| compound | method | calculated Kohn–Sham gap of the PbFCl-type polymorph relative to the original structure [eV] | ΔV/V0 (original phase → PbFCl-type) [%] |
|---|---|---|---|
| half-Heusler PtSnZr | the relaxation of a second structure type (r2SCAN) | -1.12 | -6.6 |